With a learned potential, harmonic, at constant volume, on a structure that the potential relaxed and DFT didn't, we obtain for CaB2O4 (P21/c) a constant-volume heat capacity CV at 298 K (MLIP, harmonic approximation) of 94.5 J/(mol K). Measurements on CaB2O4 (Pbcn) find a heat capacity of 103.98 J/(mol K) (single crystal, 298 K).